Calculated properties

Q: What does r2SCAN+rVV10 give for a (20-1) slab of monoclinic Cd3Ga2Te6 (C2, monoclinic)?
A: The surface ionization potential (IP) is 5.12 eV.

Task: estimate the rigid-ion Morse (force field) result for Ca3SrO4 (Cmmm).
Answer: arithmetic mean of the Voigt and Reuss shear moduli 58.02 GPa, modulus of elasticity (Hill average) 147.2 GPa, ν (Hill average) 0.268, longitudinal acoustic velocity (polycrystalline average) 6.841 km/s, S-wave velocity of the polycrystalline material 3.849 km/s and elastic Debye temperature θD 524.0 K

Task: estimate the r2SCAN+rVV10 result for benzene I (C6H6).
Answer: electron effective mass along the a axis 1.9 m_0, electron effective mass along the c axis 2.1 m_0 and electron effective mass along b 2.5 m_0

Task: estimate the r2SCAN result for tetragonal Zr4IrAl (I422, tetragonal).
Answer: interband part of Im ε(ω) at a photon energy of 0.5 eV 127, interband part of Im ε(ω) at a photon energy of 0.75 eV 94, interband part of Im ε(ω) at a photon energy of 1 eV 60, interband part of Im ε(ω) at a photon energy of 1.25 eV 40, interband part of Im ε(ω) at a photon energy of 1.5 eV 25 and interband part of Im ε(ω) at a photon energy of 2 eV 18